DFT results

Formula & Symmetry & Case & Functional & Remark & ω_max(Γ) [cm-1] \\
\hline
nickel rhodium fluoride (NiRhF6) & No. 148 & -2.4% (0001) biaxial strain & r²SCAN & without LO-TO splitting & 573 \\
YAgO2 & P63/mmc & - & r²SCAN & without LO-TO splitting & 650 \\
silver mercury zinc chloride (Ag2HgZnCl4) & No. 121 & - & r²SCAN & without LO-TO splitting & 282 \\
yttrium gallium nitride (Y4GaN5) & No. 71 & - & r²SCAN & without LO-TO splitting & 620 \\
strontium indium oxide (Sr3InO) & No. 221 & - & BEEF-vdW & without LO-TO splitting & 216 \\
intermetallic AgAl4 & No. 139 & - & GGA-PBEsol & without LO-TO splitting & 308 \\
Cd2HfO4 & C2/m & - & r²SCAN & doubtful: two programs disagree under PBEsol; without LO-TO splitting & 680 \\
tungsten molybdenum sulfide (WMo4S10) & No. 8 & - & rVV10 & without LO-TO splitting & 438 \\
ZrWMoO8 (zirconium tungstomolybdate) & No. 156 & - & r2SCAN+rVV10 & has imaginary modes; without LO-TO splitting & 1039 \\
intermetallic Sr2PdGa3 & No. 194 & - & PET-MAD-S 1.6 (machine-learned potential) & without LO-TO splitting & 189 \\
MgGaScSe2Te2 & No. 5 & - & r²SCAN & without LO-TO splitting & 279 \\
CsNbO2F2 & No. 7 & - & r²SCAN & without LO-TO splitting & 889 \\